- KPt2Se3 (space group R-3m): r2SCAN cell volume (hexagonal axes) 927.4 Å³, number of atoms in the cell 36
- Fr2AsOF5 (space group I4mm, no. 107): PBEsol (remark: doubtful: the cell isn't fully relaxed) unit-cell volume (Z = 2) 383.3 Å³, volume per atom 21.29 Å³
- Mg3Cs2Te4 (space group Ibam, no. 72): r2SCAN unit cell volume (Z = 4) 1387 Å³
- FeZrLuGe2 (space group C2/m, no. 12): HSE06 unit cell volume (20 atoms) 350.7 Å³